DFT results

Calculations on C₃₈H₂₄Co₂N₆O₁₀ in P1̄, triclinic with r²SCAN+rVV10 yield a shear elastic modulus of 10.8 GPa, a Young's modulus E of 28.8 GPa, a Poisson coefficient of 0.33, a calculated density of 1.80 g/cc, an inverse volume compressibility of 16.7 GPa and a universal anisotropy factor AU of 28.